Simulation summary

Mg3HfTi2Ir3Al3 (Imm2, orthorhombic) | PET-OMAD-S+D3(BJ) (machine-learned potential) | cell volume (Z = 2) 356.6 Å³
RhPd (I41/amd) | DFT (PBEsol) | cell volume 112.7 Å³ | number of formula units Z 4 | volume per atom 14.09 Å³
Si2Ge5C (P-42m, tetragonal) | DFT (PBE) | unit-cell volume 158.3 Å³ | number of formula units Z 1
Ag2ZnSiH8 (P3m1, trigonal) | PET-MAD-S 1.6 (machine-learned potential) | conventional cell volume (Z = 1) 164.0 Å³
Cs2Mo3O10 (C2/c, monoclinic) | hybrid DFT (HSE06) | volume of the unit cell 1209 Å³ | number of atoms in the cell 60
WIr2Ag (P4/mmm, tetragonal) | DFT (PBE) | cell volume V 62.67 Å³ | number of formula units Z 1
NbMo (Cmmm, orthorhombic) | PET-MAD-S 1.6 (machine-learned potential) | unit cell volume 67.30 Å³ | number of atoms in the cell 4
BaZn2S3 (Pmn21, orthorhombic) | DFT (r2SCAN) | volume of the conventional unit cell 291.6 Å³ | number of atoms in the cell 12
SrAl2ThO6 (Cmcm, orthorhombic) | DFT (r2SCAN) | volume of the conventional unit cell (Z = 4) 430.8 Å³
AcLuTe3 (Cmcm, orthorhombic) | DFT (r2SCAN) | unit cell volume (20 atoms) 691.5 Å³
K2EuP4O12 (I-4, tetragonal) | DFT (r2SCAN) | unit cell volume (38 atoms) 560.5 Å³
InSb3S2Se2Te2 (Cm, monoclinic) | rev-vdW-DF2 | conventional cell volume 558.6 Å³ | number of formula units Z 2
Sc3HfZrCN4 (P63mc, hexagonal) | DFT (r2SCAN) | unit cell volume (Z = 2) 238.0 Å³ | volume per atom 11.90 Å³
NiGe4 (P3121, trigonal) | DFT (r2SCAN) | unit-cell volume (15 atoms) 250.5 Å³
Nb4CN (C2/m, monoclinic) | PET-OMat-S (machine-learned potential) | unit cell volume (Z = 2) 169.9 Å³
AlSc2InN4 (P2/m, monoclinic) | PET-OMat-S (machine-learned potential) | unit cell volume 89.42 Å³ | number of formula units Z 1